Computed values

r2SCAN+rVV10 shifted to the HSE06 gap gives PbSiSe3 (C2/m) a calculated onset energy in excess of the band gap Eg of 0.70 eV, an E_onset (direct absorption, α = 10/μm) of 3.10 eV, an absorption coefficient at 589 nm from direct transitions of 0.00 per μm and an ideal solar cell efficiency for a 0.5 μm thick absorber with direct absorption only of 6.1 %. r2SCAN meta-GGA predicts that La2Co3RuP4 (P-4m2) has an ωp of 3.40 eV, an RMS Fermi velocity of 3.86 ×10⁵ m/s, a ρ0 × λ of 17.8 ×10⁻¹⁶ Ω m², a lowest plasma frequency ωp of 1.76 eV, a maximum plasma energy ħω_p of 3.97 eV and a figure of merit ρλ along the optimal transport axis of 13.2 ×10⁻¹⁶ Ω m². r2SCAN meta-GGA gives BaSiO3 (R-3m) a pressure derivative of the highest mode frequency of 4.8 cm-1/GPa, a Grüneisen parameter γi of the highest-wavenumber mode of 0.88, a lowest Grüneisen parameter among modes from 50 cm-1 upward of 0.46 and a bulk modulus of elasticity of 148 GPa. r2SCAN meta-GGA predicts that CaGa2P2 (P6_3/mmc) (T = 300 K) has a median MFP of heat-carrying phonons of 48 nm, a median group velocity of heat-carrying phonons of 3.0 km/s and a median lifetime of the phonons responsible for heat conduction of 16 ps. HSE06 hybrid DFT gives Y5Zn (P4/mmm) a density of states N(E) averaged over approximately EF ± 0.2 eV of 1.024 states/eV per atom. r2SCAN+rVV10 gives Hg4CdSe5 (I-4m2) an elastic stiffness constant C11 of 72.9 GPa, an elastic stiffness constant C12 of 32.1 GPa, an elastic stiffness constant C13 of 48.2 GPa, an elastic stiffness constant C33 of 62.4 GPa, an elastic stiffness constant C44 of 20.0 GPa and an elastic stiffness constant C66 of 6.7 GPa. r2SCAN+rVV10 gives C14H12CdN6O6 (P2_1/c) an average net Bader charge per Cd atom of 1.37 e, an average net Bader charge per C atom of 0.57 e, an average net Bader charge per O atom of -1.26 e, an average net Bader charge per N atom of -1.00 e and an average net Bader charge per H atom of 0.35 e. r2SCAN+rVV10 gives MgGaAlTe4 (I-4) a zz component of the Te electric-field-gradient tensor in its principal axis system of -28.1 ×10²¹ V/m² and a Te quadrupolar asymmetry parameter ηQ of 0.86.